K₆IBr₅ (space group C2/m); r2SCAN+rVV10; largest phonon frequency in the Brillouin zone 168 1/cm; zone-center wavenumber νLO of the highest longitudinal mode 168 1/cm; mean vibrational frequency 93 1/cm; Debye characteristic temperature from the first moment of the phonon spectrum 178 K; max. phononic bandgap width 0 1/cm; phonon zero-point energy EZP 17.3 meV/atom
TaSb₃O₈ (space group Pc); DFT (r2SCAN); formation energy from the elements -1.96 eV per atom
MgSc₂Pd₄Sn(112̄0) slab (space group R3̄m), 6.8 Å thick film; vdW-DF2 (remark: doubtful: it includes the strain energy of another functional's geometry); surface formation energy 0.85 J/m²
Fe₅Al₂Si(001) slab (space group I4/mmm), top layer 2 Fe, then FeSi and, on the other side, top layer 2 Al, then 2 Fe; DFT (r2SCAN); average surface energy of the two slab faces 2.18 J/m²; half the trace of the mean surface stress tensor (tensile positive) 2.8 N/m
TaB₂/Si(110) contact; DFT (r2SCAN); interface energy per unit area 0.95 J/m²
C (space group P6/mmm), N substituting for C, 1 in 36; DFT (r2SCAN) (remark: doubtful); total spin magnetic moment of the cell 0.375 μB; max. atomic spin moment ms 0.035 μB
Ca₄Al₂Si₂O₁₁ (space group C2), for T = 300 K; DFT (r2SCAN); median heat-carrier MFP 9.5 nm; median vg (heat carriers) 3.8 km/s; median phonon lifetime (heat-carrying modes) 2.2 ps
RbNaSnF6 (space group Pbcn); r2SCAN+SOC; valence-band spin splitting 0.00 meV; linear spin-splitting coefficient for holes 0.00 eV Å; magnitude of the conduction-band spin splitting 0.00 meV; SOC-induced spin-splitting parameter α (conduction band) 0.00 eV Å
YFeSc2O6 (space group Pnma); r2SCAN+U; crystallographic density Dx 4.26 g/cc
Sc₂MnIn (space group P4/mmm); DFT (r2SCAN); reflectance at a wavelength of 450 nm 43 %; reflectance at a wavelength of 550 nm 47 %; reflectance at a wavelength of 633 nm 43 %; reflectance at a wavelength of 650 nm 43 %
ordered W₀.₅Mo₀.₅S₂ (space group Amm2), sulfur-on-tungsten antisite (S_W), under the most favorable growth conditions for the defect; r2SCAN+rVV10 with HSE06 band edges; formation energy (charge +1, Fermi level at VBM) 3.54 eV; formation energy (charge 0, Fermi level at VBM) 3.43 eV; formation energy (charge -1, Fermi level at VBM) 4.14 eV; formation energy (charge -2, Fermi level at VBM) 5.44 eV; formation energy (charge -3, Fermi level at VBM) 7.48 eV
HfZrPt (space group P4/mmm); DFT (r2SCAN); Hf 5d PDOS per atom integrated over occupied states 3.0; hafnium 5d band centre (filled states only, Fermi level at zero) -2.15 eV; Zr 4d PDOS per atom integrated over occupied states 3.1; zirconium 4d band centre (filled states only, Fermi level at zero) -2.00 eV; Pt 5d PDOS per atom integrated over occupied states 8.9; platinum 5d band centre (filled states only, Fermi level at zero) -4.08 eV